Calculated properties

compound	space group	functional	result
TiNbRuAl intermetallic	#216	MACE-MPA-0 (machine-learned potential)	unit-cell volume (16 atoms) 256.8 Å³
silver plumbite	#15	PET-OMat-S (machine-learned potential)	unit-cell volume 370.5 Å³; number of formula units Z 4; volume per atom 18.53 Å³
indium sesquioxide	#194	PET-MAD-S 1.6 (machine-learned potential)	unit-cell volume 134.2 Å³; number of atoms in the cell 10
lithium tin sulfide Li2SnS3	#9	DFT (r2SCAN)	unit-cell volume (24 atoms) 533.3 Å³
cesium rubidium selenide Cs2Rb2Se	#111	DFT-PBEsol	unit-cell volume (10 atoms) 625.8 Å³
AcNiZn2	Cmcm	DFT (r2SCAN)	unit-cell volume 319.4 Å³; number of formula units Z 4; volume per atom 19.96 Å³
ScAuP2Se6	#163	r2SCAN+D3(BJ)	unit-cell volume (Z = 2) 479.6 Å³
Cd2TeSe	P-4m2	bond-order (force field)	unit-cell volume (4 atoms) 122.5 Å³
SiC	P-3m1	DFT (LDA)	unit-cell volume (8 atoms) 83.96 Å³
Sn2Nb2O7	C2/m	DFT (r2SCAN)	unit-cell volume 314.4 Å³; number of atoms in the cell 22; volume per atom 14.29 Å³
AlIn2GaAs2Sb2	#25	PET-MAD-S 1.6 (machine-learned potential)	unit-cell volume (8 atoms) 229.2 Å³
cesium lithium phosphide Cs3Li3P2	#166	BLYP	unit-cell volume (hexagonal axes, 24 atoms) 836.1 Å³; volume per atom 34.84 Å³
RuNiCuAl intermetallic	#99	DFT-PBEsol	unit-cell volume (4 atoms) 48.15 Å³
La3YBi4 intermetallic	#65	BEEF-vdW	unit-cell volume (16 atoms) 581.2 Å³
TlGaSeTe	#156	PBE+D3(BJ)	unit-cell volume 239.9 Å³; number of formula units Z 2
sodium thallium sulfide NaTlS2	#187	PBEsol+D3(BJ)	unit-cell volume (4 atoms) 97.83 Å³; volume per atom 24.46 Å³
copper tungsten oxide CuWO3	#8	DFT (r2SCAN)	unit-cell volume 2158 Å³; number of atoms in the cell 160; volume per atom 13.49 Å³
Y3Rh intermetallic	#62	DFT (r2SCAN)	unit-cell volume 436.2 Å³; number of atoms in the cell 16
Ra(OH)Br·2H2O	#129	r2SCAN+rVV10	unit-cell volume (Z = 2) 252.2 Å³
Ni2Sn intermetallic	#194	MACE-MPA-0 (machine-learned potential)	unit-cell volume (Z = 2) 83.82 Å³
vanadium(III) oxide bromide	#59	PBE+D3(BJ)	unit-cell volume (6 atoms) 106.2 Å³
Ba3Ge2S	#65	DFT (r2SCAN)	unit-cell volume (12 atoms) 408.8 Å³
LiNaSO4	#82	DFT-PBEsol	unit-cell volume (14 atoms) 190.9 Å³
SrCaHf2O4F4	Pm	DFT-PBE	unit-cell volume 156.4 Å³; number of formula units Z 1; volume per atom 13.03 Å³
titanium dihydride	#194	DFT (r2SCAN)	unit-cell volume (Z = 6) 128.7 Å³; volume per atom 7.150 Å³
LaV2Si2C	P4/mmm	PET-OMAD-S (machine-learned potential)	unit-cell volume 89.85 Å³; number of atoms in the cell 6
LaAl2Si2	P-3m1	DFT (r2SCAN)	unit-cell volume (Z = 1) 108.9 Å³; volume per atom 21.78 Å³
Li2AgSn intermetallic	#216	DFT-PBEsol	unit-cell volume 272.8 Å³; number of formula units Z 4
Ca2BiPO6	Cmc21	hybrid DFT (HSE06)	unit-cell volume 572.6 Å³; number of atoms in the cell 40
Ba2La4Nb2O13	P-1	DFT (r2SCAN)	unit-cell volume 650.6 Å³; number of formula units Z 2
MgCdTe2	I-42d	MACE-MPA-0 (machine-learned potential)	unit-cell volume 570.8 Å³; number of formula units Z 4
NaYS2	R-3m	PET-OMAD-S (machine-learned potential)	unit-cell volume (hexagonal axes) 265.1 Å³; number of formula units Z 3